Simulation summary

CuRhF5 (C2/c) was studied in r2SCAN+U+rVV10, where its nearest neighbours (Cu–F) equals 1.91 Å and its nearest neighbours (Rh–F) equals 1.97 Å. CaI3Na (P-6c2, No. 188) was studied in r2SCAN+rVV10, where its volume equals 37.9 Å³/atom.